Within r2SCAN meta-GGA, GaZn₂Zr₂ (#65) is found to have a shear modulus of 67.2 GPa, a Young's modulus of 169 GPa, a Poisson ratio of 0.26, a density of 7.24 g/cm³, a hydrostatic bulk modulus of 115 GPa and a universal anisotropy index of 0.36.
Within HSE06 hybrid DFT, beta-SrCN2 (R-3m) is found to have a calculated least direct gap of 5.34 eV.
Ag₂AuPt (#12) was studied in r2SCAN meta-GGA, where its mean interband ε2 from 800 to 2500 nm equals 16.
Al₆RhSi₂ (#189) was studied in r2SCAN meta-GGA, where its volume equals 15.8 Å³ per atom.
AgCuZnTiSe4 (I-4) was studied in TASK, where its calculated smallest direct gap equals 1.389 eV.
Within r2SCAN+rVV10, Ba₂PdSn (#160) is found to have a magnetisation of 0.025 T and a spin polarisation at Fermi level of 45 %.
Within r2SCAN meta-GGA, F₆PdTc (#148) is found to have a hole mass (in the ab plane) of 9.5 m_e and a hole mass (along c) of 8.4 m_e.
Within DFT (PBEsol), LaFe2SiP (I4mm) is found to have a formation energy of -0.90 eV per atom.
Ru(0001) bonded to Ta₂O₅(110) was studied in r2SCAN+rVV10 with HSE06 band edges, where its electron barrier equals 1.88 eV.
Co₂CuHO₄ (#11) was studied in r2SCAN meta-GGA, where its density equals 5.84 g/cm³, its energy above competing phases equals -2 meV/atom and its cohesive energy equals 4.56 eV/atom.
Ba2MgB2S6 (R-3m) was studied in r2SCAN meta-GGA, where its mean Bader basin volume (Ba) equals 27.3 Å³, its mean Bader basin volume (Mg) equals 5.8 Å³, its mean Bader basin volume (B) equals 4.3 Å³ and its mean Bader basin volume (S) equals 29.9 Å³.
Within r2SCAN meta-GGA, Ag₂BaIn₂Mg₂ (#166) is found to have a unscreened plasma energy of free electrons of 4.65 eV, a least unscreened plasma energy over polarisations of 2.36 eV, a lowest plasmon of 9.60 eV, a plasmonic quality −ε1/ε2 at 633 nm of 0.21, a sunlight absorbed by an opaque piece of 37 % and a daylight through a 10 nm film of 34 %.
Within r2SCAN meta-GGA, Cd on 4H-SiC(000-1) is found to have an interface energy of 1.63 J/m².
Within r2SCAN meta-GGA, kesterite-type copper zinc germanium selenide is found to have a gap slope with pressure of 50.9 meV/GPa, a calculated gap slope with log volume of -3.46 eV, a calculated least direct gap slope with log volume of -3.46 eV and a hydrostatic bulk modulus of 67.9 GPa.
Within r2SCAN+rVV10, IrLa₂Te (#166) is found to have a formation energy of -1.29 eV per atom.
The (11-20) surface plane of ordered Zr₀.₅Ti₀.₅C (#166) (9.5 Å thick film) was studied in r2SCAN meta-GGA, where its mean distance to the nearest neighbour equals 2.112 Å, its distance between the film's outermost nuclei equals 7.966 Å and its shortest distance between two atoms equals 2.035 Å.